Q: What does r²SCAN give for tetragonal Ca₂MgPt₄Ge₃ in P4̄m2?
A: The electric field gradient (EFG) V_zz at calcium nuclei is 1.23 ×10²¹ V/m², the EFG asymmetry parameter η at the Ca site is 0.14, the absolute value of eQV_zz/h at the calcium nucleus is 1.21 MHz, the position of the highest-frequency peak in the calcium NQR spectrum is 0.260 MHz, the electric field gradient (EFG) V_zz at magnesium nuclei is -0.07 ×10²¹ V/m² and the EFG asymmetry parameter η at the Mg site is 0.00.

Task: estimate the r²SCAN result for orthorhombic Sr₂RuPtIn₄ in Amm2.
Answer: electric field gradient (EFG) V_zz at ruthenium nuclei -5.26 ×10²¹ V/m², absolute value of eQV_zz/h at the ruthenium nucleus 58.5 MHz and position of the highest-frequency peak in the ruthenium NQR spectrum 16.8 MHz

Q: What does r²SCAN give for ErPtGa in Pnma?
A: The electric field gradient (EFG) V_zz at gallium nuclei is 8.39 ×10²¹ V/m², the EFG asymmetry parameter η at the Ga site is 0.16, the absolute value of eQV_zz/h at the gallium nucleus is 34.7 MHz and the position of the highest-frequency peak in the gallium NQR spectrum is 17.4 MHz.

Q: What does r²SCAN give for rhombohedral BaMgCu₂ in R3̄m?
A: The electric field gradient (EFG) V_zz at barium nuclei is -8.95 ×10²¹ V/m², the EFG asymmetry parameter η at the Ba site is 0.00, the absolute value of eQV_zz/h at the barium nucleus is 51.1 MHz, the position of the highest-frequency peak in the barium NQR spectrum is 25.5 MHz, the electric field gradient (EFG) V_zz at magnesium nuclei is 2.99 ×10²¹ V/m² and the EFG asymmetry parameter η at the Mg site is 0.00.

Task: estimate the r²SCAN result for trigonal BaCaMgF₆ in P3̄1c.
Answer: electric field gradient (EFG) V_zz at barium nuclei -3.19 ×10²¹ V/m², EFG asymmetry parameter η at the Ba site 0.00, absolute value of eQV_zz/h at the barium nucleus 18.2 MHz, position of the highest-frequency peak in the barium NQR spectrum 9.12 MHz, electric field gradient (EFG) V_zz at calcium nuclei 2.54 ×10²¹ V/m² and EFG asymmetry parameter η at the Ca site 0.00

Q: What does r²SCAN give for Ca3Zn4Ga2 in C2/m?
A: The electric field gradient (EFG) V_zz at gallium nuclei is 4.46 ×10²¹ V/m², the EFG asymmetry parameter η at the Ga site is 0.18, the absolute value of eQV_zz/h at the gallium nucleus is 18.4 MHz and the position of the highest-frequency peak in the gallium NQR spectrum is 9.26 MHz.

Task: estimate the r²SCAN result for tetragonal Sr₂MgAu₄Sn₃ in P4̄m2.
Answer: electric field gradient (EFG) V_zz at strontium nuclei 1.54 ×10²¹ V/m², EFG asymmetry parameter η at the Sr site 0.32, absolute value of eQV_zz/h at the strontium nucleus 11.4 MHz, position of the highest-frequency peak in the strontium NQR spectrum 1.88 MHz, electric field gradient (EFG) V_zz at magnesium nuclei 0.52 ×10²¹ V/m² and EFG asymmetry parameter η at the Mg site 0.00

Q: What does r2SCAN+rVV10 give for KAuI2 in R-3m?
A: The electric field gradient (EFG) V_zz at potassium nuclei is 0.45 ×10²¹ V/m², the EFG asymmetry parameter η at the K site is 0.00, the absolute value of eQV_zz/h at the potassium nucleus is 0.650 MHz, the position of the highest-frequency peak in the potassium NQR spectrum is 0.325 MHz, the electric field gradient (EFG) V_zz at iodine nuclei is 48.3 ×10²¹ V/m² and the EFG asymmetry parameter η at the I site is 0.00.

Task: estimate the r²SCAN result for tetragonal Sr₂AgZn₄Al₃ in P4̄m2.
Answer: electric field gradient (EFG) V_zz at strontium nuclei 1.41 ×10²¹ V/m², EFG asymmetry parameter η at the Sr site 0.79, absolute value of eQV_zz/h at the strontium nucleus 10.4 MHz, position of the highest-frequency peak in the strontium NQR spectrum 1.64 MHz, electric field gradient (EFG) V_zz at silver nuclei 8.92 ×10²¹ V/m² and EFG asymmetry parameter η at the Ag site 0.00

Task: estimate the r²SCAN result for rhombohedral Sc₄IrZn₂Al in R3̄m.
Answer: electric field gradient (EFG) V_zz at zinc nuclei 0.81 ×10²¹ V/m², EFG asymmetry parameter η at the Zn site 0.00, absolute value of eQV_zz/h at the zinc nucleus 2.39 MHz, position of the highest-frequency peak in the zinc NQR spectrum 0.717 MHz, electric field gradient (EFG) V_zz at aluminum nuclei -0.86 ×10²¹ V/m² and EFG asymmetry parameter η at the Al site 0.00

Q: What does r²SCAN give for Sr4MgZn in P4/mmm?
A: The electric field gradient (EFG) V_zz at magnesium nuclei is 0.11 ×10²¹ V/m², the EFG asymmetry parameter η at the Mg site is 0.00, the absolute value of eQV_zz/h at the magnesium nucleus is 0.532 MHz, the position of the highest-frequency peak in the magnesium NQR spectrum is 0.160 MHz, the electric field gradient (EFG) V_zz at zinc nuclei is 0.44 ×10²¹ V/m² and the EFG asymmetry parameter η at the Zn site is 0.00.

Task: estimate the r2SCAN+rVV10 result for rhombohedral KAc₂US₆ in R3.
Answer: electric field gradient (EFG) V_zz at potassium nuclei 1.28 ×10²¹ V/m², EFG asymmetry parameter η at the K site 0.00, absolute value of eQV_zz/h at the potassium nucleus 1.87 MHz and position of the highest-frequency peak in the potassium NQR spectrum 0.933 MHz

Task: estimate the r²SCAN result for monoclinic SrAg₂GeSe₂S₂ in C2.
Answer: electric field gradient (EFG) V_zz at silver nuclei -12.1 ×10²¹ V/m², EFG asymmetry parameter η at the Ag site 0.80, electric field gradient (EFG) V_zz at strontium nuclei -3.07 ×10²¹ V/m², EFG asymmetry parameter η at the Sr site 0.21, absolute value of eQV_zz/h at the strontium nucleus 22.7 MHz and position of the highest-frequency peak in the strontium NQR spectrum 3.76 MHz

Task: estimate the r²SCAN result for CaNiAsN in P4/nmm.
Answer: electric field gradient (EFG) V_zz at nitrogen nuclei 4.60 ×10²¹ V/m², EFG asymmetry parameter η at the N site 0.00, absolute value of eQV_zz/h at the nitrogen nucleus 2.27 MHz and position of the highest-frequency peak in the nitrogen NQR spectrum 1.71 MHz

Task: estimate the r²SCAN result for orthorhombic Zr₃RhPt₂In₂Al in Amm2.
Answer: electric field gradient (EFG) V_zz at aluminum nuclei 0.46 ×10²¹ V/m², EFG asymmetry parameter η at the Al site 0.51, absolute value of eQV_zz/h at the aluminum nucleus 1.62 MHz and position of the highest-frequency peak in the aluminum NQR spectrum 0.465 MHz

Q: What does r2SCAN+rVV10 give for orthorhombic Hg₂TeI in Ima2?
A: The electric field gradient (EFG) V_zz at iodine nuclei is 14.0 ×10²¹ V/m², the EFG asymmetry parameter η at the I site is 0.99, the absolute value of eQV_zz/h at the iodine nucleus is 233 MHz and the position of the highest-frequency peak in the iodine NQR spectrum is 61.8 MHz.